First-principles data

formula  space group  functional  result
CaUHf$_{22}$O$_{24}$N$_{16}$  P1  r2SCANh  density 8.87 g/cm3
GdO4Zr  P-1  DFT-r2SCAN  density 6.91 g/cm3; E$_{hull}$ (compound itself excluded from the hull) 79 meV per atom; cohesive energy per atom 6.89 eV/atom